DFT results

[r2SCAN meta-GGA] YBiRuO6 (space group P-31c): formation energy = -1.79 eV per atom
[r2SCAN meta-GGA] Cr3Al (110) surface (space group Pm-3n), terminated by half a plane of Al, with 2 Cr beneath: work function = 4.27 eV
[r2SCAN+U] Pu7AsBr12 (space group R-3): nearest neighbours (Pu–As) = 2.96 Å, nearest neighbours (Pu–Br) = 3.00 Å
[r2SCAN and r2SCAN+rVV10] AgIn3Se5 (space group P1) (remark: signs depend on the cell's orientation): Pockels coefficient (r62) = -4.20 pm/V, Pockels coefficient (r21) = -3.98 pm/V, Pockels coefficient (r53) = 3.63 pm/V, Pockels coefficient (r41) = 3.49 pm/V, Pockels coefficient (r63) = 3.48 pm/V, Pockels coefficient (r31) = 3.32 pm/V